{"formula": "GaInO4Zn", "sg": "R3m, #160", "xc": "SevenNet-0 (machine-learned potential)", "cell volume (hexagonal axes) [Å³]": 255.3, "number of formula units Z": 3}
{"formula": "Fe3MnZr2", "sg": "P63/mmc, #194", "xc": "r2SCAN meta-GGA", "unit cell volume [Å³]": 183.1, "number of atoms in the cell": 12, "volume per atom [Å³]": 15.26}
{"formula": "AlIr3Sc2", "sg": "P-3m1, #164", "xc": "r2SCAN meta-GGA", "volume of the unit cell [Å³]": 92.70, "number of formula units Z": 1}
{"formula": "MoN8Nb7", "sg": "P2/m, #10", "xc": "DFT-LDA", "unit-cell volume (16 atoms) [Å³]": 165.4, "volume per atom [Å³]": 10.34}
{"formula": "F6NiTi", "sg": "Fm-3m, #225", "xc": "DFT (PBE)", "unit cell volume (Z = 4) [Å³]": 471.1}
{"formula": "WZ AlAs", "xc": "DFT (PBE)", "cell volume V (4 atoms) [Å³]": 94.37}
{"formula": "Ba2MoO6Ti", "sg": "Fm-3m, #225", "xc": "DFT (PBE)", "unit-cell volume [Å³]": 533.1, "number of formula units Z": 4}
{"formula": "layered hexagonal NSc", "xc": "r2SCAN meta-GGA", "unit-cell volume (Z = 2) [Å³]": 54.00}
{"formula": "CdZnS2", "sg": "P3m1", "xc": "Stillinger-Weber (force field)", "cell volume V (16 atoms) [Å³]": 354.4, "volume per atom [Å³]": 22.15}
{"formula": "Nd3CuSiS7", "sg": "P63", "xc": "r²SCAN+rVV10", "volume of the unit cell [Å³]": 512.6, "number of formula units Z": 2}
{"formula": "α-SnS", "sg": "Pnma", "xc": "r2SCAN meta-GGA", "conventional cell volume [Å³]": 204.2, "number of formula units Z": 4, "volume per atom [Å³]": 25.53}
{"formula": "PtSb2", "sg": "Pnnm", "xc": "r2SCAN meta-GGA", "volume of the conventional unit cell (6 atoms) [Å³]": 142.9}
{"formula": "MoReSSe3", "sg": "P3m1, #156", "xc": "PBE+D3(BJ)", "unit cell volume [Å³]": 113.5, "number of atoms in the cell": 6}
{"formula": "IrSi3P3", "sg": "P1", "xc": "r²SCAN+rVV10", "cell volume [Å³]": 116.0, "number of formula units Z": 1, "volume per atom [Å³]": 16.57}
{"formula": "AgHgRhF6", "sg": "P-31c", "xc": "r2SCAN meta-GGA", "conventional cell volume [Å³]": 265.1, "number of formula units Z": 2}
{"formula": "rhombohedral O3PbZr", "sg": "R3m, #160", "xc": "PET-OMat-S (machine-learned potential)", "volume of the conventional unit cell (hexagonal axes, 15 atoms) [Å³]": 225.7}